DFT results

Task: estimate the r2SCAN result for Nb<sub>4</sub>CoSi in P4/mcc.
Answer: intraband plasma frequency Ω<sub>p</sub> 2.7 eV, root-mean-square Fermi velocity 0.22 ×10⁶ m/s, ħω_ln 19 meV, λ-weighted rms phonon frequency √⟨ω²⟩ 22 meV, λ⟨ω²⟩ 340 meV² and phonon energy at which the cumulative electron-phonon coupling λ(ω) reaches half its total 18 meV